First-principles data

We ran r2SCAN on Cu3ScSe3 [R-3, rhombohedral] and found that its energy above hull (E_hull) is 24 meV atom⁻¹, its energy of cohesion is 4.11 eV per atom and its crystal density is 6.07 g/cc. Measurements on Cu3ScSe3 (trigonal, P-3) find a density of 6.5 g/cm³ (X-ray).

We ran r2SCAN on AgSCN(010) [C2/c, monoclinic] (outermost layer S, subsurface C, from the bulk band edges) and found that its surface ionization potential (IP) is 6.08 eV.

When Ag3Sb4F24 [I-43d] is calculated with HSE06, the calculated single-spin-channel band gap is 4.82 eV.

When Rb3Ac2BiSe6 [C2/m, monoclinic] is calculated with r2SCAN+rVV10 shifted to the HSE06 gap, the direct absorption edge (α = 1 μm⁻¹) is 3.63 eV, the calculated E_onset − Eg is 0.13 eV, the direct absorption edge (α = 10 μm⁻¹) is 3.67 eV, the α_direct at λ = 589 nm is 0.00 per μm and the theoretical maximum power conversion efficiency of a 0.5 μm thick solar cell from direct absorption is 0.7 %.

We ran PET-OMat-S (machine-learned potential) on V2CoSn [Immm, orthorhombic] and found that its V/N is 14.2 Å^3/atom.

We ran PBEsol on PbHg2MgTe4 [R3m, rhombohedral] (remark: doubtful: the gap is so narrow that the bands may be inverted) and found that its direction-averaged hole mass mh (harmonic mean) is 0.141 m_0.

We ran r2SCAN on AuRhSe4 [P2/m, monoclinic] and found that its total DOS at the Fermi energy calculated with SOC is 0.017 per eV per atom.

We ran r2SCAN+rVV10 on C20H14CdO10 [P-1, triclinic] and found that its Pugh's ductility index (B/G) is 2.42, its longitudinal sound velocity vL is 4.04 km/s, its transverse sound velocity is 2.09 km/s, its average sound velocity is 2.34 km/s, its ΘD is 328 K and its minimum lattice contribution to the thermal conductivity is 1.0 W/m-K.